Compound; Symmetry; Case; Functional; Remark; Result
Rb2TbYO4; P-3m1; V_Y defect, growth conditions giving the lowest defect formation energy; r2SCAN with HSE06 band edges; -; E_form (E_F at midgap) 2.15 eV
MnFe3; I4/mmm; -; DFT-r2SCAN; -; compression modulus 147 GPa
La2AlSb4 (111); P-4m2; terminated by half a layer of Al, with La beneath; r2SCAN+rVV10; -; Δz of surface Al (positive away from the slab center) -2.80 Å
WSSe on TiNBr; -; -; r2SCAN+rVV10; unreliable, as it has next to no gap; "interlayer adhesion energy 13.8 meV/Å^2; separation between the two sheets 3.55 Å; interface dipole energy -0.322 eV"
C4H5IN2O; P-1; -4.5% biaxial strain in the (010) plane, other dimensions held; HSE06+BSE; -; "electron–hole binding energy of the lowest direct excitonic state 1.527 eV; lowest optically allowed excitonic transition energy 3.975 eV; BSE refractive index at 589 nm 1.936"
bismuth telluride; C2/m; F_Te defect, 4i site at (0.43, 0, 0.14), under the growth conditions most favorable for the defect; r2SCAN+rVV10 with HSE06 band edges; -; "formation energy in the +1 charge state with the Fermi level at the valence band maximum 0.46 eV; formation energy in the 0 charge state with the Fermi level at the valence band maximum 0.99 eV; formation energy in the -1 charge state with the Fermi level at the valence band maximum 1.87 eV"
Mg2ZnSnF8; Cmmm; -; DFT-HSE06; -; calculated bandgap 4.79 eV
AgCuIn2Se4; I-42m; -; HSE06 with spin–orbit coupling; -; "hole effective mass along the heaviest direction 0.87 m_0; density of states effective mass of holes 0.63 m_0; valence-band effective DOS at 300 K 1.2e+19 cm^-3"
tetragonal rutile tin dioxide; -; -; DFT-r2SCAN; -; "combined compliance S11 + S12 (0 K) 3.18 1/TPa; elastic compliance S13 at 0 K -1.10 1/TPa; elastic compliance S33 at 0 K 3.09 1/TPa"
In0.9375Al0.0625As0.875Sb0.125/In0.6875Al0.3125As0.75Sb0.25 heterostructure, pseudomorphic on GaSb(001); -; -; HSE06 with spin–orbit coupling; -; "barrier height for electrons going from In0.9375Al0.0625As0.875Sb0.125 to In0.6875Al0.3125As0.75Sb0.25 0.361 eV; barrier height for holes going from In0.9375Al0.0625As0.875Sb0.125 to In0.6875Al0.3125As0.75Sb0.25 -0.00617 eV; calculated band gap of In0.9375Al0.0625As0.875Sb0.125 0.250 eV; calculated band gap of In0.6875Al0.3125As0.75Sb0.25 0.605 eV"
VCrPd; P4/nmm; -; DFT-r2SCAN; -; "unscreened free-electron (Drude) plasma energy 2.26 eV; lowest principal unscreened plasma frequency 1.62 eV; position of the lowest plasmon resonance 10.75 eV; solar absorptance of an opaque sample 40 %; visible transmittance T_vis at a film thickness of 10 nm 17 %; hyperbolic bandwidth 0.00 eV"
Ba2SnAsP; P21/m; -; DFT-HSE06; -; "calculated min. direct gap 0.56 eV; calculated E_g (with SOC) 0.43 eV; calculated direct band gap with SOC 0.55 eV"
alpha-Al2O3; R-3c; C on O's site next to Zr on Al's site; DFT-HSE06; "C_O–Zr_Al(+5) may not be converged; the host may rearrange around C_O–Zr_Al(+5)"; net magnetic moment of the defect with charge +5 0 μ_B
InSb3S6; Cmc21; -; HSE06+D3; -; "calculated min. direct gap 2.02 eV; density 4.59 g cm⁻³; formation energy ΔE_cp relative to the most competing phases 117 meV atom⁻¹"
RbCuZnS2; Cmme; -; DFT-r2SCAN; -; "closest Cu–S contact distance 2.15 Å; closest Zn–S contact distance 2.38 Å; closest Rb–S contact distance 3.41 Å"
Sc3ZrN4 (110); Cmmm; terminated by half a layer of Sc, with 2 N beneath; DFT-r2SCAN; -; Δz of surface Sc (positive away from the slab center) -0.22 Å
red lead; Pbam; Bi_Pb defect (site 1 of 2), 1 in every 12 substituted; DFT-PBEsol; -; substitutional energy 0.11 eV
cesium tribromide; Pnma; CB electrons; r2SCAN with spin–orbit coupling; The electrons are so heavy that they may hop rather than move in bands, which the calculation assumes; "maximum power factor per unit relaxation time (PF/τ) at 300 K 5.2 ×10¹⁰ W/(m K² s); maximum power factor per unit relaxation time (PF/τ) at 600 K 4.1 ×10¹⁰ W/(m K² s); maximum power factor per unit relaxation time (PF/τ) at 900 K 3.1 ×10¹⁰ W/(m K² s)"
niobium diselenide; P-6m2; layer: kind 1 of 3; DFT-HSE06; -; calculated E_g (monolayer) 0.50 eV
ordered Hf0.5Zr0.5O2; P21; Y_Hf defect; DD-RSH-CAM; further charges may be stable; "transition level (1+/1-) above E_v 1.50 eV; transition level (1+/1-) below E_c 5.24 eV"
Au4In2Si; P21/m; -; DFT-r2SCAN; -; "Si-site V_zz 1.87 ×10²¹ V/m²; EFG asymmetry (Si) 0.23"
Cs2CaI4; I4/mmm; -; MS2; -; hole eff. mass (directional harmonic avg.) 1.896 m_0
Pa2PuO6; P-3m1; -; DFT-HSE06; -; calculated E_g (one spin channel) 5.46 eV
monolayer SnO on NbSe2; -; -; r2SCAN+rVV10; -; "unrelaxed interfacial cleavage energy 0.264 J/m²; sheet-to-surface distance 3.44 Å; contact work function 5.79 eV; sheet-induced vacuum level shift -0.602 eV"
SrZrCu4Al2; P-6m2; -; DFT-r2SCAN; -; "abs(C_Q) for Zr 12.5 MHz; highest nuclear quadrupole resonance frequency of zirconium 3.76 MHz; Al-site V_zz 3.71 ×10²¹ V/m²; EFG asymmetry (Al) 0.00; abs(C_Q) for Al 13.2 MHz; highest nuclear quadrupole resonance frequency of aluminum 3.95 MHz"
LaMgRhIn3; Pmma; -; DFT-r2SCAN; -; ρλ along the worst axis 22.5 ×10⁻¹⁶ Ω m²
CaYHf2N4; Imma; -; DFT-r2SCAN; -; "minimum plasma frequency over polarization directions 4.68 eV; ratio of the second-largest to the largest principal plasma energy 0.99; solar absorption efficiency of a flat surface 50 %; visible light transmittance of a film 10 nm thick 94 %; localized surface plasmon resonance quality factor −ε_1/ε_2 at 633 nm 0.00; reflectivity R(λ = 633 nm) 2 %"
L-Mg2NF; -; holes; HSE06 with spin–orbit coupling; -; "Seebeck coefficient at 900 K and a carrier concentration of 1e+18 cm⁻³ 800 μV K⁻¹; Seebeck coefficient at 900 K and a carrier concentration of 1e+19 cm⁻³ 601 μV K⁻¹; Seebeck coefficient at 900 K and a carrier concentration of 1e+20 cm⁻³ 403 μV K⁻¹; Seebeck coefficient at 900 K and a carrier concentration of 1e+21 cm⁻³ 205 μV K⁻¹"
Au13Ge2; P-1; -; DFT-r2SCAN; -; density of states at the Fermi level with spin-orbit coupling 0.27 per eV per atom
Ta2W4Mo; R-3m; -; DFT-r2SCAN; -; "unit cell dimension a 4.507 Å; lattice constant c 19.53 Å; density 17.30 g cm⁻³; mean distance to the closest neighbouring atom 2.730 Å"
Ge4SiC3; P3m1; -; OFR2; -; N(E) within ~0.2 eV of E_F 0.169 states/eV per atom
Hf6VSb2; P31m; -; PBEsol+DMFT; -; "highest long-lived on-site d-electron moment in the paramagnetic (PM) phase 0.277 μ_B; largest instantaneous d-shell magnetic moment 1.892 μ_B"